Formula & Space group & Theory & Result \\
\hline
Sn$_{6}$SiO$_{8}$ & P6$_{3}$mc & DFT (PBE) & cell volume (30 atoms) 572.7 Å³; volume per atom 19.09 Å³ \\
ZnBa$_{2}$NAs & P2$_{1}$/m & DFT (PBEsol) & cell volume (10 atoms) 252.1 Å³ \\
NH$_{4}$Li$_{2}$Be$_{2}$F$_{7}$ & Pnma & r2SCAN meta-GGA & cell volume 583.7 Å³; number of formula units Z 4 \\
IrTeO$_{6}$ & R-3 & r2SCAN meta-GGA & cell volume (hexagonal axes) 271.0 Å³; number of formula units Z 3; volume per atom 11.29 Å³ \\
CdMgSe$_{2}$ & I-42d & DFT-LDA & cell volume (16 atoms) 418.0 Å³ \\
ZrO2 & P42/nmc & MACE-MPA-0 (machine-learned potential) & cell volume (6 atoms) 70.57 Å³; volume per atom 11.76 Å³ \\
SnAl$_{2}$Te$_{4}$ & C2/c & r2SCAN+rVV10 & cell volume 895.7 Å³; number of atoms in the cell 28 \\
rutile SnO$_{2}$ & P4$_{2}$/mnm & r2SCAN meta-GGA & cell volume 72.87 Å³; number of formula units Z 2 \\